{"formula": "orthorhombic Ti₂O₃", "sg": "Immm", "xc": "r2SCAN+U", "energy above hull [meV/atom]": 0.0, "density [g/cm³]": 4.23, "measured": "Ti2O3 (R-3c): density 4468 kg/m³"}
{"formula": "tetragonal SnTlSbO₆", "sg": "P4₂nm", "xc": "r²SCAN", "energy above hull [meV/atom]": 25, "cohesive energy [eV/atom]": 4.20, "density [g/cm³]": 7.88, "formation energy with spin-orbit coupling [eV/atom]": -1.409}
{"formula": "rhombohedral K₈I₃Br₄Cl", "sg": "R3̄m", "xc": "r2SCAN+rVV10", "energy above hull [meV/atom]": 16, "cohesive energy [eV/atom]": 3.08, "density [g/cm³]": 2.91, "formation energy with spin-orbit coupling [eV/atom]": -1.888}
{"formula": "tetragonal Np₂GdO₂Se₃", "sg": "I4/mmm", "xc": "r²SCAN", "energy above hull [meV/atom]": 15, "cohesive energy [eV/atom]": 5.92, "density [g/cm³]": 8.62, "formation energy with spin-orbit coupling [eV/atom]": -2.644}
{"formula": "triclinic C₂H₆N₈O₄", "sg": "P1̄", "xc": "r2SCAN+rVV10", "energy above hull [meV/atom]": 570, "cohesive energy [eV/atom]": 4.03, "density [g/cm³]": 1.75}
{"formula": "orthorhombic MnRbFr₂O₄", "sg": "Imm2", "xc": "r2SCAN+U", "energy above hull [meV/atom]": 17, "density [g/cm³]": 5.66, "formation energy with spin-orbit coupling [eV/atom]": -1.715}
{"formula": "monoclinic UAcS₄", "sg": "C2/c", "xc": "r2SCAN+rVV10", "energy above hull [meV/atom]": 122, "cohesive energy [eV/atom]": 5.60, "density [g/cm³]": 6.23, "formation energy with spin-orbit coupling [eV/atom]": -1.918}
{"formula": "cubic PbRb₂Cl₆", "sg": "Fm3̄m", "xc": "r2SCAN+rVV10", "energy above hull [meV/atom]": 0.0, "cohesive energy [eV/atom]": 3.04, "density [g/cm³]": 3.77, "formation energy with spin-orbit coupling [eV/atom]": -1.610, "measured": "formation enthalpy -1293 kJ/mol (single crystal, 298 K)"}
{"formula": "orthorhombic PrK₂I₅", "sg": "Pnma", "xc": "r2SCAN+rVV10", "remark": "4f levels left out", "energy above hull [meV/atom]": 0.0, "density [g/cm³]": 4.50, "formation energy with spin-orbit coupling [eV/atom]": -1.687}